Computed values

Zn3MgCa3 (P21/m) by r2SCAN meta-GGA → nearest neighbours (Zn–Zn) 2.57 Å, nearest neighbours (Mg–Zn) 2.74 Å, nearest neighbours (Ca–Zn) 3.04 Å
LuAgPb (P-62m) by r2SCAN meta-GGA → nearest neighbours (Ag–Pb) 2.84 Å, nearest neighbours (Lu–Pb) 3.14 Å
KGePo3 (P-1) by r2SCAN+rVV10 → nearest neighbours (Ge–Po) 2.67 Å, nearest neighbours (K–Po) 3.56 Å
LaIn5 (Immm) by r2SCAN meta-GGA → nearest neighbours (In–In) 2.98 Å, nearest neighbours (La–In) 3.34 Å
NiY2Ge3 (Pmm2) by r2SCAN meta-GGA → nearest neighbours (Ni–Ge) 2.27 Å, nearest neighbours (Ge–Ge) 2.47 Å, nearest neighbours (Y–Ge) 2.97 Å, nearest neighbours (Y–Ni) 2.98 Å
K2InSi4O10(OH) (P21/m) by r2SCAN meta-GGA → nearest neighbours (H–O) 0.97 Å, nearest neighbours (Si–O) 1.57 Å, nearest neighbours (In–O) 2.12 Å, nearest neighbours (K–O) 2.73 Å
YLa3 (I4/mmm) by r2SCAN meta-GGA → nearest neighbours (La–La) 3.71 Å, nearest neighbours (La–Y) 3.71 Å
OsNiSr2O6 (R-3) by r2SCAN+U → nearest neighbours (Os–O) 1.92 Å, nearest neighbours (Ni–O) 2.04 Å, nearest neighbours (Sr–O) 2.58 Å